{"formula": "Si₂CGe", "sg": "R3m, no. 160", "xc": "PET-OMat-S (machine-learned potential)", "unit cell volume (hexagonal axes) [Å³]": 184.0, "number of formula units Z": 3}
{"formula": "indium zirconium telluride InZrTe", "sg": "P4/nmm, no. 129", "xc": "MACE-MPA-0 (machine-learned potential)", "remark": "doubtful: it relaxed to a cell whose proportions differ from the given one's by over 8%", "cell volume V (6 atoms) [Å³]": 170.1, "volume per atom [Å³]": 28.35}
{"formula": "Zr₂MoCN", "sg": "C2, no. 5", "xc": "HSE06", "unit cell volume [Å³]": 267.6, "number of atoms in the cell": 20}
{"formula": "As4O3S3", "sg": "C2", "xc": "PBE+D3", "cell volume V (Z = 2) [Å³]": 423.4, "volume per atom [Å³]": 21.17}
{"formula": "Y3ZrO6", "sg": "R-3", "xc": "r2SCAN", "unit cell volume (hexagonal axes, 60 atoms) [Å³]": 868.8, "volume per atom [Å³]": 14.48}
{"formula": "Zn6Se5Te", "sg": "P-3m1", "xc": "PET-MAD-S 1.6 (machine-learned potential)", "volume of the unit cell (12 atoms) [Å³]": 234.3}
{"formula": "Ta4CuIrAl4", "sg": "Amm2", "xc": "HSE12", "unit cell volume [Å³]": 311.4, "number of atoms in the cell": 20}
{"formula": "lanthanum lutetium niobium oxide LaLu₅Nb₂O₁₄", "sg": "C2/m, no. 12", "xc": "PBEsol", "unit cell volume [Å³]": 558.4, "number of atoms in the cell": 44}
{"formula": "scandium zirconium tin carbide ScZrSnC", "sg": "P6₃mc, no. 186", "xc": "MACE-MPA-0 (machine-learned potential)", "unit cell volume (8 atoms) [Å³]": 144.0, "volume per atom [Å³]": 18.00}
{"formula": "Cs4BeAs2", "sg": "R-3m", "xc": "r2SCAN", "unit-cell volume (hexagonal axes, 21 atoms) [Å³]": 912.8}
{"formula": "ZrPt2S4Se2", "sg": "P3m1", "xc": "r2SCAN+rVV10", "cell volume V [Å³]": 187.9, "number of formula units Z": 1, "volume per atom [Å³]": 20.87}
{"formula": "Al₄P₃As", "sg": "Cm, no. 8", "xc": "PBE", "unit cell volume [Å³]": 343.8, "number of formula units Z": 2}
{"formula": "yttrium sulfide Y₂S₃", "sg": "R3̄c, no. 167", "xc": "r2SCAN", "cell volume (hexagonal axes) [Å³]": 762.3, "number of atoms in the cell": 30, "volume per atom [Å³]": 25.41}
{"formula": "NbPt₂Se₃Te₃", "sg": "Cm, no. 8", "xc": "rev-vdW-DF2", "conventional cell volume (18 atoms) [Å³]": 443.4}
{"formula": "Sc-Pt-Ni-Zn compound ScPtNiZn", "sg": "F222, no. 22", "xc": "r2SCAN", "unit-cell volume (Z = 4) [Å³]": 233.6}
{"formula": "inverse perovskite Ba₃GeO", "sg": "Pnma, no. 62", "xc": "MACE-MPA-0 (machine-learned potential)", "unit-cell volume (20 atoms) [Å³]": 640.6}
{"formula": "potassium strontium chromium phosphide KSr₂Cr₄P₄", "sg": "I4mm, no. 107", "xc": "r2SCAN+rVV10", "conventional cell volume [Å³]": 495.2, "number of atoms in the cell": 22}
{"formula": "Sn₄S₂SeTe", "sg": "Cmmm, no. 65", "xc": "AM05", "conventional cell volume [Å³]": 423.1, "number of formula units Z": 2}
{"formula": "barium zirconium titanium oxide Ba₂ZrTiO₆", "sg": "P4mm, no. 99", "xc": "MACE-MPA-0 (machine-learned potential)", "conventional cell volume [Å³]": 144.7, "number of formula units Z": 1}
{"formula": "magnesium cadmium zinc sulfide MgCdZn₂S₄", "sg": "P3m1, no. 156", "xc": "PET-OMAD-S (machine-learned potential)", "volume of the conventional unit cell (8 atoms) [Å³]": 171.0, "volume per atom [Å³]": 21.37}
{"formula": "CsBr₄Cl", "sg": "P2₁/m, no. 11", "xc": "r2SCAN+rVV10", "volume of the conventional unit cell (12 atoms) [Å³]": 430.1}
{"formula": "pyrite-type PdSe₂", "xc": "LDA", "cell volume V [Å³]": 227.0, "number of formula units Z": 4, "volume per atom [Å³]": 18.92}
{"formula": "Ag2Al", "sg": "Cmcm", "xc": "OFR2", "conventional cell volume (12 atoms) [Å³]": 193.0}
{"formula": "CuAgGaAlO₄", "sg": "I4̄, no. 82", "xc": "vdW-DF", "volume of the unit cell [Å³]": 212.7, "number of atoms in the cell": 16, "volume per atom [Å³]": 13.29}
{"formula": "copper scandium oxide CuScO₂", "sg": "P4/mmm, no. 123", "xc": "MACE-MPA-0 (machine-learned potential)", "unit-cell volume [Å³]": 42.46, "number of formula units Z": 1}
{"formula": "Sr₄Cu₄Sb₃As", "sg": "I4mm, no. 107", "xc": "SevenNet-l3i5 (machine-learned potential)", "unit-cell volume [Å³]": 612.1, "number of formula units Z": 2, "volume per atom [Å³]": 25.51}
{"formula": "AgBi(CO3)2", "sg": "R-3", "xc": "r2SCAN+rVV10", "cell volume (hexagonal axes, 30 atoms) [Å³]": 384.6}
{"formula": "lead tin oxide PbSn₃O₈", "sg": "Cmmm, no. 65", "xc": "SevenNet-0 (machine-learned potential)", "unit-cell volume [Å³]": 314.2, "number of atoms in the cell": 24}
{"formula": "BaSeS", "sg": "Cmcm, no. 63", "xc": "rVV10", "volume of the unit cell (12 atoms) [Å³]": 368.1}
{"formula": "SrCo3Ga2", "sg": "P6/mmm", "xc": "AM05", "volume of the conventional unit cell [Å³]": 90.48, "number of formula units Z": 1}
{"formula": "lutetium iridium germanide LuIrGe₂", "sg": "Cmcm, no. 63", "xc": "r2SCAN", "conventional cell volume [Å³]": 300.5, "number of atoms in the cell": 16}
{"formula": "calcium magnesium cobalt fluoride CaMgCoF₆", "sg": "P3̄1c, no. 163", "xc": "PBE+U", "unit cell volume [Å³]": 238.0, "number of atoms in the cell": 18}